{"compound": "SnSi6C", "space_group": "P1", "system": "neutral Si_C, 32-atom cell", "method": "DFT-r2SCAN", "mean outward shift of the defect site's first shell of neighbours [Å]": 0.337, "largest shift of a host atom [Å]": 0.359}
{"compound": "Al2Ga5As7", "space_group": "Imm2", "system": "neutral V_Ga (site 1 of 3), 28-atom cell", "method": "DFT-r2SCAN", "mean outward shift of the defect site's first shell of neighbours [Å]": -0.182, "largest shift of a host atom [Å]": 0.277}
{"compound": "BiSnInAu3", "space_group": "R3", "system": "neutral In_Bi, 24-atom cell", "method": "DFT-r2SCAN", "mean outward shift of the defect site's first shell of neighbours [Å]": -0.071, "largest shift of a host atom [Å]": 0.111}
{"compound": "Al2GaPt4Y", "space_group": "R-3m", "system": "neutral V_Ga, 32-atom cell", "method": "DFT-r2SCAN", "mean outward shift of the defect site's first shell of neighbours [Å]": -0.064, "largest shift of a host atom [Å]": 0.193}
{"compound": "Ti2Te3", "space_group": "R-3", "system": "neutral Te_Ti (7-fold site), 30-atom cell", "method": "DFT-r2SCAN", "mean outward shift of the defect site's first shell of neighbours [Å]": 0.183, "largest shift of a host atom [Å]": 0.301}
{"compound": "Zn5CdS4Te2", "space_group": "P3m1", "system": "neutral Te_Zn (site 4 of 5), 36-atom cell", "method": "DFT-r2SCAN", "mean outward shift of the defect site's first shell of neighbours [Å]": 0.350, "largest shift of a host atom [Å]": 0.485}
{"compound": "InAgScY", "space_group": "F-43m", "system": "neutral In_Ag, 32-atom cell", "method": "DFT-r2SCAN", "mean outward shift of the defect site's first shell of neighbours [Å]": 0.040, "largest shift of a host atom [Å]": 0.043}
{"compound": "PtIrSr6", "space_group": "P-31c", "system": "neutral Sr_Pt, 32-atom cell", "method": "DFT-r2SCAN", "mean outward shift of the defect site's first shell of neighbours [Å]": 0.487, "largest shift of a host atom [Å]": 2.105}
{"compound": "AlV4MgC2", "space_group": "P-6m2", "system": "neutral Vac_C, 32-atom cell", "method": "DFT-r2SCAN", "mean outward shift of the defect site's first shell of neighbours [Å]": -0.053, "largest shift of a host atom [Å]": 0.111}
{"compound": "KSO4", "space_group": "P-1", "system": "neutral O vacancy (site 1 of 4), 24-atom cell", "method": "DFT-r2SCAN", "mean outward shift of the defect site's first shell of neighbours [Å]": 0.604, "largest shift of a host atom [Å]": 0.992}
{"compound": "InSc4YN6", "space_group": "P3m1", "system": "neutral In_Sc (site 1 of 4), 36-atom cell", "method": "DFT-r2SCAN", "mean outward shift of the defect site's first shell of neighbours [Å]": 0.054, "largest shift of a host atom [Å]": 0.073}